First-principles data

Compound & Space group & Case & Functional & Zero-frequency dielectric constant ε(0) given to AMSET & Effective polar optical phonon energy [meV] \\
\hline
Tl2InGaTe4 & P4/nbm & temperature: 600, bands: hse06, carriers: electrons, doping: 19 & phonons at Γ and the response to a field (r²SCAN+rVV10) & 32.6 & 9 \\
rock-salt MgS & Fm-3m & - & phonons at Γ and the response to a field (r²SCAN+rVV10) & 14.0 & 51 \\
Li6BaBi2Te & R3m & temperature: 600, bands: hse06, carriers: electrons, doping: 19 & phonons at Γ and the response to a field (r²SCAN+rVV10) & 19.0 & 23 \\
Tl2SiSe3 & P-1 & - & phonons at Γ and the response to a field (r²SCAN+rVV10) & 19.5 & 12 \\
Ag2AuGe2Si3P6 & I-42m & temperature: 900, bands: hse06, carriers: holes, doping: 19 & phonons at Γ and the response to a field (r²SCAN) & 20.1 & 16 \\
KNaAl2Bi2Sb6 & Pmn21 & temperature: 600, bands: hse06, carriers: electrons, doping: 19 & phonons at Γ and the response to a field (r²SCAN+rVV10) & 17.0 & 14 \\
InGaO3 & R-3 & temperature: 300, bands: hse06, carriers: electrons, doping: 19 & phonons at Γ and the response to a field (r²SCAN) & 13.4 & 71 \\
Ba2SiSb4 & I-42d & temperature: 300, bands: hse06, carriers: holes, doping: 19 & phonons at Γ and the response to a field (r²SCAN) & 22.2 & 11 \\
LiTiPtIn & F-43m & temperature: 600, bands: hse06, carriers: holes, doping: 19 & phonons at Γ and the response to a field (r²SCAN) & 29.5 & 26 \\